Calculated properties

compound, symmetry, functional, result
Cs3AlP2, P21/c, r²SCAN+rVV10, ΔE_hull 1 meV/atom; crystal binding energy relative to isolated atoms 2.84 eV atom⁻¹; volumetric mass density 3.62 g/cc
tetragonal Y₃Cu₂CmO₈, No. 99, r²SCAN+U, ΔE_hull 30 meV/atom; volumetric mass density 7.25 g/cc; total magnetic moment 0.00 μB per formula unit; DFT+SOC formation energy -2.962 eV atom⁻¹
monoclinic C₇H₆CuIN₄, No. 5, r²SCAN+rVV10, ΔE_hull 243 meV/atom; crystal binding energy relative to isolated atoms 4.86 eV atom⁻¹; volumetric mass density 2.48 g/cc; DFT+SOC formation energy 0.024 eV atom⁻¹
trigonal Cs₂LiCrH₆, No. 164, r2SCAN, ΔE_hull 0.0 meV/atom; crystal binding energy relative to isolated atoms 2.39 eV atom⁻¹; volumetric mass density 3.23 g/cc
triclinic MgV₂Te₂O₁₀, No. 2, r2SCAN, ΔE_hull 0.0 meV/atom; crystal binding energy relative to isolated atoms 4.96 eV atom⁻¹; volumetric mass density 4.95 g/cc; DFT+SOC formation energy -2.023 eV atom⁻¹
monoclinic C₆H₄N₂O₆, No. 14, r²SCAN+rVV10, ΔE_hull 518 meV/atom; crystal binding energy relative to isolated atoms 4.90 eV atom⁻¹; volumetric mass density 1.92 g/cc
tetragonal Cs₂SrYbSb₂, No. 115, r²SCAN+rVV10, ΔE_hull 18 meV/atom; crystal binding energy relative to isolated atoms 2.85 eV atom⁻¹; volumetric mass density 4.80 g/cc; DFT+SOC formation energy -0.949 eV atom⁻¹
monoclinic Tl₃Bi₂PuSe₆, No. 12, r²SCAN+rVV10, ΔE_hull 2 meV/atom; crystal binding energy relative to isolated atoms 3.47 eV atom⁻¹; volumetric mass density 8.15 g/cc; DFT+SOC formation energy -0.709 eV atom⁻¹
orthorhombic KZnAuTe₂, No. 67, r²SCAN+rVV10, ΔE_hull 66 meV/atom; crystal binding energy relative to isolated atoms 2.87 eV atom⁻¹; volumetric mass density 5.89 g/cc; DFT+SOC formation energy -0.569 eV atom⁻¹
monoclinic nickel phosphate, No. 14, r²SCAN+U, ΔE_hull 42 meV/atom; volumetric mass density 4.29 g/cc
Sr9Cu2Zn4O14, C2/m, r2SCAN, ΔE_hull 2 meV/atom; crystal binding energy relative to isolated atoms 4.77 eV atom⁻¹; volumetric mass density 5.21 g/cc
triclinic KNa₂TiF₆, No. 1, r²SCAN+U, ΔE_hull 45 meV/atom; volumetric mass density 2.77 g/cc
monoclinic barium cerium niobate, No. 12, r²SCAN+U, ΔE_hull 0.0 meV/atom; volumetric mass density 6.27 g/cc
SrCu2O3, Cmmm, r2SCAN, ΔE_hull 8 meV/atom; crystal binding energy relative to isolated atoms 4.56 eV atom⁻¹; volumetric mass density 5.51 g/cc
monoclinic KAgMgCl₆, No. 5, r²SCAN+rVV10, ΔE_hull 84 meV/atom; crystal binding energy relative to isolated atoms 2.95 eV atom⁻¹; volumetric mass density 2.61 g/cc
triclinic ordered CuGa₀.₇₅Al₀.₂₅Se₂, No. 1, r2SCAN, ΔE_hull 1 meV/atom; crystal binding energy relative to isolated atoms 3.61 eV atom⁻¹; volumetric mass density 5.35 g/cc